At the r2SCAN+rVV10 level, CdAlSbTe (R3m) shows a magnetization M of 0.00 μB/atom.